Task: estimate the PBEsol result for Mn3Ir [I4/mmm] (+2.4% equibiaxial strain in (001), other strain components zero).
Answer: total magnetic moment per atom 0.45 μB/atom

Q: What does r2SCAN+U and HSE06 give for Rb2Nb6VCl18 [R-3]?
A: The position of the strongest infrared absorption band is 219 cm-1, the integrated intensity of the strongest infrared absorption band is 1049 km/mol, the ΣI_IR is 3773 km/mol and the highest LO frequency of the IR-active modes is 350 cm-1.

Q: What does r2SCAN+U give for LiNiCoF6 [P42nm] (remark: without LO-TO splitting)?
A: The highest phonon wavenumber at q = 0 (without LO–TO splitting) is 570 cm-1.

Task: estimate the r2SCAN+U result for CaMn3Ga4O12 [Im-3].
Answer: unscreened Drude plasma energy 1.28 eV, lowest plasmon excitation energy 20.39 eV, fraction of incident sunlight absorbed by an opaque specimen 85 %, visible light transmittance of a 10 nm film 94 % and average interband dielectric loss factor ε″ over the 800–2500 nm band 2.7